Compound; Space group; Case; Method; Remark; Result; experimental value
Y6Pt13Ga4; Im-3m, cubic; -; r2SCAN meta-GGA; -; bulk modulus 158 GPa; -
cubic barium fluoride; -; -; vdW-DF2; -; "elastic constant C33 85.6 GPa; elastic constant C44 22.7 GPa; elastic constant C66 22.7 GPa"; C44 25.68 GPa (single crystal, 298 K)
niobium (Nb); Fddd, orthorhombic; -; r2SCAN meta-GGA; -; "field gradient Vzz (Nb) -4.63 ×10²¹ V/m²; field gradient's asymmetry (Nb) 0.93; quadrupole coupling size (Nb) 35.8 MHz; highest NQR line (Nb) 5.53 MHz"; -
Ti3Al5; P4/mmm; -; r2SCAN meta-GGA; -; "colour CIELAB (L*) 78; colour CIELAB (a*) 0.00; colour CIELAB (b*) 2; colour CIELAB (C*) 2"; -
Mg2CoRuAs2; Ibam; -; r2SCAN meta-GGA; -; "mean Bader charge (Mg) 1.61 e; mean Bader charge (Co) -0.20 e; mean Bader charge (Ru) -0.71 e; mean Bader charge (As) -1.15 e"; -
barium tungstate-II; -; 600 K; r2SCAN meta-GGA; -; "cubic forces at classical thermal displacements percent of harmonic 20; four phonon percent of heat carrying phonons scattering 20; tunnelling percent of conductivity 59"; -
Cu2UO2(AsO4)2; C2/m, monoclinic; -; r2SCAN meta-GGA; -; "electron density of states mass 9.7 m_e; effective density of conduction states at 300 K 7.6e+20 per cm³; distance to the next conduction band of its spin 0.00 eV; hole mass 5.2 m_e; hole density of states mass 5.6 m_e; effective density of valence states at 300 K 3.3e+20 per cm³"; -
SnGe2O6; C2/c, monoclinic; -; r2SCAN meta-GGA; -; "energy above hull 78 meV/atom; cohesive energy 4.88 eV/atom; density 5.00 g/cm³; formation energy with spin-orbit coupling -1.754 eV/atom"; -
Ba2O(O2); C2/m, monoclinic; -; r2SCAN meta-GGA; -; "density 5.63 g/cm³; cohesive energy 4.87 eV/atom"; -
EuGdH4; P4/mmm; -; r2SCAN meta-GGA; -; "site moments (Eu) 6.58 μB; site moments (Gd) 6.96 μB"; -
Ca2Pt3AgSi4; P-4m2, tetragonal; -; r2SCAN meta-GGA; -; bulk modulus 128 GPa; -
non-crystalline Fe68B32; -; -; r2SCAN meta-GGA; a learned potential made the glass; "harmonic heat capacity (500 K) 0.555 J/(g K); harmonic heat capacity (600 K) 0.568 J/(g K)"; -